Sr2BiPuO6 [C2/m] by r²SCAN → distance to the next valence band of its spin 0.03 eV
CeScI6 [P-31m] by r2SCAN+rVV10 → distance to the next valence band of its spin 0.91 eV, distance to the valence top of the other spin 0.93 eV
Cs3Y2NpS6 [C2/m] by r2SCAN+rVV10 → distance to the next valence band of its spin 0.00 eV
Li3HfV2S6 [C2/m] by r²SCAN → distance to the next valence band of its spin 0.09 eV
C4H12Cu2F4N2O4 [C2/c] by r2SCAN+rVV10 → distance to the next valence band of its spin 0.09 eV
BaYZn3CoO7 [Cmc2_1] by r2SCAN+U → distance to the next valence band of its spin 0.00 eV
C8H6Br2CuN2 [C2/m] by r2SCAN+rVV10 → distance to the next valence band of its spin 0.00 eV
Cu2WO5 [C2/m] by r²SCAN → distance to the next valence band of its spin 0.03 eV
Ba4MnTaO8 [Cmmm] by r2SCAN+U → distance to the next valence band of its spin 1.11 eV
KTlV2Br8 [R-3] by r2SCAN+U+rVV10 → distance to the next valence band of its spin 0.00 eV
KRhHF6 [P1] by r²SCAN → distance to the next valence band of its spin 0.18 eV, distance to the valence top of the other spin 0.29 eV
Sr2PtIrO6 [C2/m] by r²SCAN → distance to the next valence band of its spin 0.52 eV